Computed values

[r²SCAN+rVV10] Zr4Hf5 [P63/mcm], partner: MgO(001): r2SCAN+rVV10 work of adhesion to MgO(001) = 1.04 J m-2, r2SCAN+rVV10 wetting ratio with MgO(001) = 0.24